Calculated properties

optB86b-vdW predicts that strontium zinc oxide (SrZn2O3) (space group Immm) has a mean electron effective mass of 0.28 m_e.
DFT-r2SCAN predicts that lead protactinium oxide (PbPa2O6) (space group P-3m1) has a mean electron effective mass of 13.00 m_e.
TASK predicts that C10H15N3O8 (space group P1) (at 4 GPa) (remark: doubtful) has a mean electron effective mass of 6.46 m_e.
r²SCAN+rVV10 gives C12H19BO4 (space group P-1) a mean electron effective mass of 13.00 m_e.
r²SCAN+rVV10 predicts that C2H4N2O4 (space group P-1) has a mean electron effective mass of 14.00 m_e.
r²SCAN+U gives fairfieldite (Ca2Mn(PO4)2·2H2O) a mean electron effective mass of 0.50 m_e.
GLLB-SC gives C4H4I2HgN2 (space group C2/c) (remark: doubtful) a mean electron effective mass of 0.68 m_e.
WC predicts that AgScSiSe4 (space group I-4) has a mean electron effective mass of 0.73 m_e.
rVV10 gives C4H6I2N2Zn (space group Cmcm) a mean electron effective mass of 0.81 m_e.
DFT-r2SCAN gives NaCaHCl2 (space group P4/nmm) a mean electron effective mass of 0.94 m_e.
DFT-r2SCAN gives Li2PbGeS4 (space group I-42m) a mean electron effective mass of 0.47 m_e.
DFT-r2SCAN predicts that LiHg2InSe2S2 (space group P-4) (+2% (001) biaxial strain) has a mean electron effective mass of 0.14 m_e.